First-principles data

Calculations on K2SrZn2O4 [C2/m] with DFT (r2SCAN) yield a hull distance of 9 meV/atom, an E_coh per atom of 3.83 eV atom⁻¹ and a mass per unit volume of 3.95 g/cm^3.